Simulation summary

According to r²SCAN+U+rVV10, Co1 O6 P1 Sb1 [I4$_1$/amd] has a cell volume V (Z = 8) of 799.2 Å³ and a volume per atom of 11.10 Å³. According to DFT (PBEsol), As1 Nb2 O10 Ta1 [Pm] has a volume of the unit cell (14 atoms) of 185.4 Å³.